First-principles data

- AgGaTe2 [I-42d]: r²SCAN+rVV10 a-axis thermal pressure coefficient at 300 K 1.2 MPa/K, b-axis thermal pressure coefficient at 300 K 1.2 MPa/K, c-axis thermal pressure coefficient at 300 K 0.90 MPa/K